Simulation summary

With r2SCAN+rVV10, we obtain for SrCaNiZn [R3m] an interband ε2 (3 eV) of 4.6 and an interband ε2 (5 eV) of 1.7.
With HSE06 hybrid DFT, we obtain for Na2MgIrO4 [P2/m] a sizes of the largest moments within atomic spheres (Ir) of 0.52 μB.
Calculations on Fe11O12 [P-1] with r2SCAN+U yield an elastic constant (C45) of 1.3 GPa, an elastic constant (C46) of 1.8 GPa and an elastic constant (C56) of 0.9 GPa.
With GGA-PBEsol, we obtain for Y2Ga [I4/mmm] a lowest optical phonon at the zone centre (negative if imaginary) of 100.6 cm⁻¹.
With HSE06 hybrid DFT, we obtain for aluminum replacing gallium (AlGa) in Mg2PdGa3 [P63/mmc] (1 out of 18) a density of states within about 0.4 eV of the Fermi level of 0.225 states/eV per atom.
With r2SCAN+U, we obtain for Li6FeCl8 [I4/mmm] an energy above hull of 2 meV/atom and a density of 2.35 g/cm³.
With r2SCAN meta-GGA, we obtain for RbPuF5 [C2/c] a magnetisation of 0.28 T.
With r2SCAN with HSE06 band edges, we obtain for nitrogen replacing oxygen (NO) in MgSn2O5 [Cmcm] (8f lattice site located at 0, 0.31, 0.06) a zero phonon line (hole capture at charge -1) of 2.12 eV, a relaxation energy (hole capture at charge -1) of 1.04 eV, a mean phonon energy (hole capture at charge -1) of 48 meV, a lower bound on the Huang Rhys factor (hole capture at charge -1) of 21.9, a classical barrier to nonradiative capture (hole capture at charge -1) of 0.28 eV and an emission peak if radiative (hole capture at charge -1) of 1.08 eV.
With r2SCAN+rVV10, we obtain for Co2Sn3Te3 [R32] a formation energy of 0.00 eV per atom.
With r2SCAN meta-GGA, we obtain for HfNi4Ga3 [P4/mmm] a plasma frequency of 5.01 eV, a rms Fermi velocity of 5.15 ×10⁵ m/s, a resistivity times mean free path of 10.4 ×10⁻¹⁶ Ω m², a lowest plasma frequency of 4.92 eV, a highest plasma frequency of 5.18 eV and a resistivity times mean free path along best axis of 9.76 ×10⁻¹⁶ Ω m².
Calculations on Cs2SrPbBr6 [P4/mmm] with r2SCAN+rVV10 yield a formation energy of -1.85 eV per atom.
Calculations on a-Ge23Te9Se68 with r2SCAN+rVV10 (remark: a learned potential made the glass) yield a density of 4.32 g/cm³.
Calculations on La3Fe6SiGe2 [C2/m] with r2SCAN meta-GGA yield a magnetic moment of 0.95 μB per atom.
Calculations on Cu2CdSnTe2Se2 [Fmm2] with r2SCAN + SOC (remark: The undoped crystal's own electrons and holes change the coefficient by 10 μV/K or more up to 10¹⁹ per cm³ at 300 K, up to 10²⁰ at 600 K and up to 10²⁰ at 900 K, and the second set's often at heavier doping and lower temperature too. Those values, of which some even have their sign reversed, hang on the overlap, and on giving electrons and holes the same relaxation time. r2SCAN can close a real gap. HSE06 gives these bands a gap of 0.39 eV) yield a undoped Seebeck coefficient with scattering by density of states (300 K) of -82 μV/K, a undoped Seebeck coefficient with scattering by density of states (600 K) of -82 μV/K and a undoped Seebeck coefficient with scattering by density of states (900 K) of -75 μV/K.
With r2SCAN meta-GGA, we obtain for Zr2Zn3In [Pmm2] a lowest optical phonon at the zone centre (negative if imaginary) of 67.46 cm⁻¹.
With HSE06 hybrid DFT, we obtain for the (11-20) facet of cinnabar-type mercury(II) selenide (outermost layer Se, subsurface 2 Hg, from the bulk band edges) a surface ionization energy of 6.12 eV. In experiments on HgSe (F-43m), the surface ionisation energy is 5.8 eV (photoelectric threshold).
Calculations on MgAl7 [Fm-3m] with r2SCAN meta-GGA yield a mean Bader charge (Mg) of 1.56 e and a mean Bader charge (Al) of -0.22 e.
With r2SCAN+rVV10, we obtain for amorphous Al65Si35 oxynitride with 18% N (remark: a learned potential made the glass; this method failed its lab check; its conductivities tend to be low) a Allen-Feldman thermal conductivity (100 K) of 0.503 W/(m K), a Allen-Feldman thermal conductivity (150 K) of 0.786 W/(m K), a Allen-Feldman thermal conductivity (200 K) of 1.00 W/(m K), a Allen-Feldman thermal conductivity (250 K) of 1.16 W/(m K), a Allen-Feldman thermal conductivity (400 K) of 1.44 W/(m K) and a Allen-Feldman thermal conductivity (500 K) of 1.53 W/(m K).
Calculations on C9H15NO2 [P1] with r2SCAN+rVV10 yield an electron density of states mass of 6.4 m_e, an effective density of conduction states at 300 K of 4e+20 per cm³, a distance to the next conduction band of 0.12 eV, a hole mass of 11 m_e, a hole density of states mass of 10 m_e and an effective density of valence states at 300 K of 7.9e+20 per cm³.
Calculations on TlAgCoCl4 [I-4] with r2SCAN+U+rVV10 yield a sizes of spin moments (with spin-orbit coupling, Co) of 2.60 μB and a net spin moment (with spin-orbit coupling) of 3.00 μB per formula unit.
Calculations on the (101) facet of CoInSn [Pnma] with r2SCAN meta-GGA yield a work function of 4.23 eV.
Calculations on fluorine replacing selenium (FSe) in ordered Hg0.25Zn0.75Se [Pmn21] (4b site (0.24, 0.66, 0.36), under growth conditions most favorable to the defect) with r2SCAN+rVV10 with HSE06 band edges yield a formation energy with Fermi level at valence band top (charge +1) of 0.45 eV, a formation energy with Fermi level at valence band top (charge 0) of 1.99 eV and a formation energy with Fermi level at valence band top (charge -1) of 2.67 eV.
With r2SCAN meta-GGA, we obtain for IrB3 [P63/mmc] a plasma frequency of 7.15 eV, a rms Fermi velocity of 6.44 ×10⁵ m/s, a resistivity times mean free path of 6.63 ×10⁻¹⁶ Ω m², a lowest plasma frequency of 4.98 eV, a highest plasma frequency of 10.19 eV and a resistivity times mean free path along best axis of 3.47 ×10⁻¹⁶ Ω m².
With HSEsol, we obtain for Sn2CdBr6 [P-31m] (fixed Pb2CdBr6 cell) a calculated smallest direct gap of 2.875 eV.